[SevenNet-l3i5 (machine-learned potential)] TiNiSi2 (P4/mmm, No. 123): cell volume (4 atoms) = 51.50 Å³, volume per atom = 12.87 Å³